dicobalt silicide (Co2Si) in Pnma; PBEsol; magnetic moment: 0.41 μB/formula unit
potassium trithioantimonate(III) (K3SbS3) in P213; r2SCAN+rVV10; total spin moment per formula unit: 0.00 μB
Cu4Zn3Sn in Im-3m; r²SCAN; net magnetic moment: 0.00 μB per formula unit
HgTeS3 in P-1; r²SCAN; total magnetic moment per formula unit: 0.00 μB
ErNi2B in Pnma; r²SCAN (remark: 4f moments left out); magnetic moment: 0.00 μB per formula unit
MnZnS2 in P-3m1; PBEsol (remark: not the ground state); total spin moment per formula unit: 4.82 μB
NaSmSe2 in R-3m; HSE06 (remark: other calculations of this phase find no net moment); total magnetic moment: 5.0 μB per formula unit
Au4TeI2 in C2/m; r2SCAN+D4; magnetic moment: 0.00 μB/formula unit
Be3GePN5 in P1; r²SCAN; total magnetic moment per formula unit: 0.00 μB
TiNbC in P3m1; r²SCAN; magnetic moment: 0.68 μB/formula unit
Sr9In2As6Te3 in Aem2; r2SCAN+rVV10; magnetic moment per formula unit: 0.00 μB
SbRuO3 in Pm-3m; PBEsol (remark: doubtful; another spin order may be lower); total magnetic moment per formula unit: 0.88 μB
K3TlSc2S6 in P-3m1; HSE06; total magnetic moment per formula unit: 0.00 μB
Sm3Er3Tl2 in Im-3m; r²SCAN (remark: 4f moments left out); net moment per formula unit: 3.03 μB
As4Te2S3 in P21/m; r2SCAN+D4; net moment: 0.00 μB/formula unit
NaTl2VS4 in I-42m; r²SCAN; total magnetic moment: 0.00 μB per formula unit
La4In2O in I4/mmm; PBEsol; total magnetic moment: 0.00 μB/formula unit
MnCoNi4Al4 in P4mm; LDA (remark: another spin order may be lower); total magnetic moment: 4.35 μB/formula unit
Na4MoO4(SO4) in F222; r²SCAN; net moment: 0.00 μB/formula unit
Fe4PtPdNi2 in Pmm2; PBEsol (remark: another spin order may be lower); total magnetic moment: 12.96 μB/formula unit
AlRuSbS2 in Pca21; r2SCAN+rVV10; magnetic moment: 0.00 μB/formula unit
AuScS2 in Pnma; r2SCANh; total magnetic moment: 0.00 μB/formula unit
Yb8Cl17 in C2/c; r²SCAN; total magnetic moment: 1.0 μB per formula unit
CaNi3SiGe3O12 in R-3; rSCAN (remark: another spin order may be lower); magnetic moment per formula unit: 6.0 μB